First-principles data

TaAu2Pd [#59]; DFT-r2SCAN; optical reflectivity at a wavelength of 589 nm 46.99 %; optical constant k at λ = 589 nm 2.408; refractive index at 193 nm 1.501; optical constant k at λ = 193 nm 2.271
Mg2MnCr3S8 [#166], temp. 600 K; DFT-r2SCAN (remark: metallic, and in good metals electrons carry most of the heat; the lattice part leaves out scattering by electrons, so may be too high); phonon thermal conductivity along the a axis 4.7 W/mK; κ_lat (b axis) 4.7 W/mK; κL along c 3.4 W/mK
MnNi2PtN [#123]; DFT-r2SCAN; μ_Pt 0.13 Bohr magnetons
La8Te4SeS3 [R-3m]; r2SCAN+rVV10; barycentre of the filled part of the Te 5p band referenced to the Fermi energy -3.72 eV; Se 4p orbital occupancy per atom 4.4; barycentre of the filled part of the Se 4p band referenced to the Fermi energy -4.58 eV; S 3p orbital occupancy per atom 4.4; barycentre of the filled part of the S 3p band referenced to the Fermi energy -4.80 eV
Sc2PdGa2 [#127]; DFT-r2SCAN; bulk resistivity times mean free path along the axis where the product is largest 28.3 ×10⁻¹⁶ Ω m²
Si65O10H25 glass (at.%, density 1.950 g/cm³); r2SCAN+rVV10 (remark: a learned potential made the glass); E-modulus 63.573 GPa; average coordination number 3.726; bond length (mean) 2.243 Å; energy of formation ΔEf -0.249 eV atom⁻¹; pressure (−Tr(σ)/3) 0.319 GPa
SnSb11 [#156], Bi replacing Sn, substitution level 1/4; DFT-r2SCAN; a 4.320 Å; c 23.39 Å; mean distance between the dopant and its 6 nearest neighbours 3.224 Å; volumetric strain based on volume per atom 0.620 %
In(SeH)Se [#7]; r2SCAN+rVV10; valence band DOS mass 1.3 mₑ; 300 K effective density of valence-band states NV 3.6e+19 per cm³; energy separation ΔE to the next valence band 0.33 eV
Si2N2O [Cmc21], F on O's site next to a vacancy of Si; DFT-HSE06 (remark: the host may rearrange around F_O–v_Si(0)); charge-state transition level (-1/0) referenced to the VBM 2.55 eV; charge-state transition level (-1/0) under the CBM 4.06 eV
NaNbTe2 [#187]; HISS+SOC; effective mass of electrons 0.42 mₑ
Pt5Au [#123]; DFT-r2SCAN; Fermi-level DOS projected onto Pt 5d orbitals (per eV per Pt atom) 1.35; Fermi-level DOS projected onto Au 5d orbitals (per eV per Au atom) 0.23
Mg4TeSe3 [#160]; r2SCAN+rVV10; % change in a per 1% change in cell volume 0.34; relative change in cell parameter c (%) for a relative volume change of 1% 0.32